First-principles data

ordered GeTe0.75S0.25 (space group R3m) by HSE06 => calculated minimum direct band gap 0.35 eV
NaLi2SbCl8 (space group P-1) by HSE06 => calculated minimum direct band gap 2.48 eV, calculated fundamental gap including spin–orbit effects 2.42 eV, calculated minimum direct band gap with spin-orbit coupling 2.47 eV
orthorhombic NaTaO3 (space group Pnma) by HSE06 => calculated minimum direct band gap 4.21 eV; vs experimental value: band gap 4.0 eV (orthorhombic perovskite)
Rb2HgF8 (space group C2/m) by HSE06 => calculated minimum direct band gap 2.43 eV, calculated fundamental gap including spin–orbit effects 2.39 eV
TaIrGe (space group F-43m) by BEEF-vdW => calculated minimum direct band gap 1.64 eV
KBe4P3 (space group R-3m) by HSE06 => calculated minimum direct band gap 2.35 eV
GdY2N3 (space group P-3m1) by HSE06 => calculated minimum direct band gap 1.17 eV
BaSrZrS4 (space group I4mm) by HSE06 => calculated minimum direct band gap 1.49 eV, calculated fundamental gap including spin–orbit effects 1.22 eV
K5US5 (space group C2/m) by HSE06 => calculated minimum direct band gap 2.61 eV
tin(IV) fluoride (space group I4/mmm) by PBEsol => calculated minimum direct band gap 3.55 eV
C12H8Br2CoN4 (space group Pnnm) by HSE06 => calculated minimum direct band gap 3.21 eV
ZnBe3Te4 (space group P-43m) by HSE06 => calculated minimum direct band gap 2.71 eV, calculated fundamental gap including spin–orbit effects 2.40 eV, calculated minimum direct band gap with spin-orbit coupling 2.40 eV
Fr2Ni3Se4 (space group Fmmm) by HSE06 => calculated minimum direct band gap 2.37 eV, calculated fundamental gap including spin–orbit effects 1.95 eV, calculated minimum direct band gap with spin-orbit coupling 2.35 eV
Rb5Na2Er3(IO3)F15 (space group P3m1) by HSE06 (remark: 4f levels left out) => calculated minimum direct band gap 6.47 eV
Re4PS8Br2 (space group P-1) by HSE06 => calculated minimum direct band gap 1.92 eV
Ba4SrMn2O9 (space group P321) by HSE06 => calculated minimum direct band gap 4.00 eV